Simulation summary

monoclinic Al2Ir in C2/m, no. 12 by DFT (r2SCAN) -> unit-cell volume 173.9 Å³, number of atoms in the cell 12
Na2TlBr3 in Immm by PET-OMat-S (machine-learned potential) -> unit cell volume 380.7 Å³, number of formula units Z 2, volume per atom 31.73 Å³
tetragonal Sn3GeSe4 in I4/mmm, no. 139 by DFT-LDA -> unit-cell volume 783.7 Å³, number of formula units Z 4
trigonal I in P3_121, no. 152 by DFT (PBE) -> conventional cell volume (6 atoms) 287.3 Å³, volume per atom 47.89 Å³